Calculated properties

nitrosyl fluoride (space group #62) by r²SCAN+D4 -> density 1.91 g/cm³, energy above competing phases -14 meV/atom [measured: NOF (solid): density 1.719 g/cm³ (solid, below melting point)]
Ti(SCN)2Cl2 (space group P-1) by r²SCAN+D4 -> density 2.14 g/cm³, energy above competing phases 224 meV/atom
Na2MnSiO4 (space group Pc) by GGA-PBE -> density 2.98 g/cm³, energy above competing phases 13 meV/atom, cohesive energy 4.99 eV/atom
Ba3Ir4In4 (space group #217) by r²SCAN -> density 9.56 g/cm³, cohesive energy 4.44 eV/atom, states at Fermi level 0.90 per eV per atom